Within DFT (r2SCAN), Y4PtZn [F-43m, cubic] is found to have a shear modulus G of 27.6 GPa, a tensile modulus of 72.2 GPa, a Poisson ratio (ν) of 0.31, a density of 6.62 g/cm³, a bulk modulus of 62.3 GPa and a universal anisotropy of 0.05. F-43m BN(110) on I-42d SiO2(110) was studied in r2SCAN+rVV10 with HSE06 band edges, where its VBO (BN relative to SiO2) equals 1.92 eV and its CBO (BN relative to SiO2) equals -0.118 eV. Sr2CuReO6 [C2/m, monoclinic] was studied in DFT (r2SCAN), where its conduction-band effective mass equals 1.50 m₀. Within DFT (r2SCAN), Ca2PtZn3Ga4 [P-4m2, tetragonal] is found to have an imaginary part of the interband dielectric function at 3 eV of 10 and an imaginary part of the interband dielectric function at 5 eV of 6.1. Electrons as charge carriers in Ba2SnSbAs [P21/m, monoclinic] was studied in r2SCAN with spin–orbit coupling (remark: The undoped crystal's own electrons and holes change the coefficient by 10 μV/K or more up to 10¹⁸ per cm³ at 300 K, up to 10¹⁹ at 600 K and up to 10¹⁹ at 900 K, and the second set's often at heavier doping and lower temperature too. Those values hang on the gap, and on giving electrons and holes the same relaxation time. r2SCAN usually makes a gap too narrow. HSE06 gives these bands a gap of 0.28 eV), where its Seebeck coefficient at 300 K and a carrier concentration of 1e+18 cm⁻³ equals -186 uV/K, its Seebeck coefficient at 300 K and a carrier concentration of 1e+19 cm⁻³ equals -160 uV/K and its Seebeck coefficient at 300 K and a carrier concentration of 1e+20 cm⁻³ equals -51 uV/K. Within DFT (r2SCAN), FeRh2Cu [Fm-3m] is found to have a reflectance at 450 nm of 66 %, a reflectance at 550 nm of 66 %, a reflectance at 633 nm of 65 % and a reflectance at 650 nm of 64 %. PdAuIn2 [Fm-3m, cubic] (lattice parameters set to PdNiIn2 values) was studied in DFT (PBEsol), where its min. optical phonon freq. at Γ (imag. as negative) equals 115.8 cm^-1. Within r2SCAN+SOC, Hf3MoN4 [I4/mmm, tetragonal] (remark: doubtful: it includes the strain energy of another functional's geometry) is found to have an E_form of -1.48 eV atom⁻¹.